| compound | space group | theory | cell volume V [Å³] | number of formula units Z |
|---|---|---|---|---|
| MgLaYO4 | I4mm | PBEsol | 176.0 | 2 |